Simulation summary

r2SCAN predicts that In2GaNSb2 (space group P3m1) has a volume of the unit cell of 311.2 Å³ and a number of formula units Z of 2.
r2SCANh predicts that TlTaO4 (space group P2/c) has a cell volume V (12 atoms) of 152.5 Å³ and a volume per atom of 12.71 Å³.
PBEsol predicts that Y2MgSnO6 (space group P4/mmm) has a unit cell volume (10 atoms) of 120.4 Å³.
MACE-MPA-0 (machine-learned potential) gives ScGaN2 (space group P4/mmm) a conventional cell volume of 43.27 Å³ and a number of formula units Z of 1.
rVV10 gives TbInO3 (space group P63cm) a conventional cell volume (30 atoms) of 440.7 Å³.
SevenNet-l3i5+D3(BJ) (machine-learned potential) gives Al2SeS (space group P-6m2) a cell volume V of 182.0 Å³, a number of atoms in the cell of 8 and a volume per atom of 22.74 Å³.
SevenNet-l3i5 (machine-learned potential) gives SnGeSe2 (space group R-3m) a cell volume (hexagonal axes, 12 atoms) of 305.2 Å³.
MACE-MPA-0 (machine-learned potential) predicts that SrCaTi2O6 (space group P4/mmm) has a unit cell volume of 120.1 Å³ and a number of formula units Z of 1.
vdW-DF predicts that SiTe (space group P63mc) has a cell volume V (Z = 2) of 142.3 Å³ and a volume per atom of 35.56 Å³.
PET-MAD-S 1.6+D3(BJ) (machine-learned potential) predicts that Cd4MgSTe4 (space group R3m) has a cell volume V (hexagonal axes) of 965.1 Å³ and a number of formula units Z of 3.
r2SCAN+rVV10 predicts that Gd(OH)3 (space group Cmc21) has a volume of the unit cell (28 atoms) of 240.8 Å³ and a volume per atom of 8.600 Å³.
r2SCAN gives K2Mg2AsSb (space group P4mm) a unit-cell volume of 176.0 Å³ and a number of formula units Z of 1.
r2SCAN gives Na2SnS3 (space group C2/c) a unit cell volume of 1019 Å³ and a number of atoms in the cell of 48.
SevenNet-l3i5+D3(BJ) (machine-learned potential) predicts that Zn2HfSnO6 (space group R3) has a unit cell volume (hexagonal axes, Z = 3) of 348.1 Å³.
r2SCAN gives Ga2Te3 (space group Imm2) a conventional cell volume (10 atoms) of 322.2 Å³.
r2SCAN gives HgMo2F6 (space group Fm-3m) a conventional cell volume of 574.6 Å³ and a number of formula units Z of 4.
PBEsol gives MnNi2In3 (space group P4/mmm) a conventional cell volume of 92.91 Å³ and a number of atoms in the cell of 6.
r2SCAN predicts that HgCdO2 (space group C2/m) has a conventional cell volume of 128.8 Å³, a number of atoms in the cell of 8 and a volume per atom of 16.10 Å³.
PBEsol gives Ge3PO4F3 (space group P1) (remark: doubtful) a volume of the conventional unit cell (Z = 1) of 182.9 Å³.
BLYP predicts that AsSeF (space group P63mc) (remark: doubtful: it relaxed to a cell whose proportions differ from the given one's by over 8%) has a volume of the conventional unit cell (6 atoms) of 148.9 Å³.
MS0 gives MAX-phase Mo2GaC a volume of the conventional unit cell (8 atoms) of 105.2 Å³ and a volume per atom of 13.15 Å³.
r2SCAN predicts that Hf4Ni3As8 (space group P-4m2) has a volume of the conventional unit cell of 250.8 Å³ and a number of atoms in the cell of 15.
r2SCAN predicts that Zr2IrAl3 (space group P63/mmc) has a cell volume V (Z = 2) of 204.4 Å³.
r2SCAN+rVV10 gives TaV2S6 (space group P21/m) a unit cell volume of 337.3 Å³ and a number of formula units Z of 2.